crystal; space group; method; result
In₃PS₃; P3m1; r²SCAN+rVV10; "unit-cell volume (Z = 1) 170.8 Å³; volume per atom 24.40 Å³"
BaMnO₅Ta; P1̄; r²SCAN+U; "unit-cell volume 642.2 Å³; number of formula units Z 6; volume per atom 13.38 Å³"